First-principles data

At the r2SCAN level, VRu2Ir [Amm2, no. 38] shows an E_hull of 28 meV/atom, a cohesive energy of 6.38 eV/atom, a D(EF) of 0.96 per eV per atom, an unrenormalized Sommerfeld coefficient γ0 of 9.08 mJ/(mol K²), a density ρ of 13.63 g/cm^3 and a ΔEf with SOC of -0.291 eV/atom.
At the PBEsol+DMFT level, Cr3Si-type Mo3Sn shows a coefficient of the T-linear term in the electronic heat capacity of 6.408 mJ/(mol K²).
At the r2SCAN level, Nb2V2C3 [C2/m, no. 12] shows a heat capacity at constant volume (50 K) of 10.5 J/(mol K), a heat capacity at constant volume (100 K) of 44.8 J/(mol K), a heat capacity at constant volume (200 K) of 95.2 J/(mol K), a heat capacity at constant volume (298 K) of 125.3 J/(mol K), a heat capacity at constant volume (600 K) of 158.9 J/(mol K) and a heat capacity at constant volume (1000 K) of 168.7 J/(mol K).
According to r2SCAN+DMFT at 600 K with a fixed double counting, TiNbC2 [R-3m, no. 166] has a DMFT magnetic-ion character of the band-edge states (lesser of the two edge values, 0 if there is no gap or a broad band defines it) of 0.00 % and an electronic heat capacity coefficient by DMFT of 3.2 mJ/(mol K²).